DFT-LDA gives B3 beryllium monosulfide a reflectivity at 58.4 nm (TDDFT) of 22.2 %, a reflectivity at 30.4 nm (TDDFT) of 0.36 %, a 1/α at 58.4 nm (TDDFT) of 13.7 nm and a 1/α at 30.4 nm (TDDFT) of 249.7 nm.